First-principles data

| formula | symmetry | system | theory | remark | total spin moment ms of the cell [μB] | highest spin magnetic moment among all atomic sites [μB] |
|---|---|---|---|---|---|---|
| monoclinic Li4Nb3Mn3Te2O16 | Cm, monoclinic | neutral Mn-on-Li antisite defect (site 4 of 4), 28 atoms/cell | r2SCAN meta-GGA | not the ground state | 20 | 4.099 |